{"formula": "triclinic Ba8Ta16PoO24(PO3)(PO4)15", "sg": "P1, no. 1", "xc": "r²SCAN", "total magnetic moment [μB per formula unit]": 0.00}
{"formula": "tetragonal CsIn2Bi2", "sg": "I4/mmm, no. 139", "xc": "r²SCAN+rVV10", "total magnetic moment [μB per formula unit]": 0.00}
{"formula": "monoclinic Sr3Ta2O8", "sg": "Pc, no. 7", "xc": "HSE06", "total magnetic moment [μB per formula unit]": 0.00}
{"formula": "tetragonal TiVO4", "sg": "I-4m2, no. 119", "xc": "LAK", "total magnetic moment [μB per formula unit]": 1.00}
{"formula": "hexagonal Zr5GeSb3", "sg": "P6_3/mcm, no. 193", "xc": "PBEsol", "total magnetic moment [μB per formula unit]": 0.00}
{"formula": "tetragonal Ni4Ir2GaSi", "sg": "P-4m2, no. 115", "xc": "r²SCAN", "total magnetic moment [μB per formula unit]": 2.70}
{"formula": "trigonal MnOs4Ga", "sg": "P-3m1, no. 164", "xc": "r²SCAN", "total magnetic moment [μB per formula unit]": 0.00}
{"formula": "BaSrZnWO6", "sg": "I-4", "xc": "HSE06", "total magnetic moment [μB per formula unit]": 0.00}
{"formula": "NiPd5Au2", "sg": "Pbam", "xc": "r²SCAN", "total magnetic moment [μB per formula unit]": 1.95}
{"formula": "FeMoF6", "sg": "P-3m1", "xc": "r²SCAN+U", "total magnetic moment [μB per formula unit]": 0.67}
{"formula": "triclinic Cs2LiAlAsP", "sg": "P-1, no. 2", "xc": "r²SCAN+rVV10", "total magnetic moment [μB per formula unit]": 0.00}
{"formula": "trigonal CdAs2O6", "sg": "P-31m, no. 162", "xc": "r²SCAN", "total magnetic moment [μB per formula unit]": 0.00}
{"formula": "cubic Rb2NaCuF6", "sg": "Fm-3m, no. 225", "xc": "r²SCAN", "total magnetic moment [μB per formula unit]": 0.00}
{"formula": "cubic K2Be2O3", "sg": "I2_13, no. 199", "xc": "HSE06", "total magnetic moment [μB per formula unit]": 0.00}
{"formula": "orthorhombic BaCu2ZrS4", "sg": "P222_1, no. 17", "xc": "r²SCAN+rVV10", "total magnetic moment [μB per formula unit]": 0.00}
{"formula": "Cs2LiInF6", "sg": "R-3m", "xc": "r²SCAN", "total magnetic moment [μB per formula unit]": 0.00}